Formula	Space group	Functional	Intrinsic resistivity at 300 K [μΩ cm]
Hf2S	P-3m1	PBEsol + spin-orbit coupling	25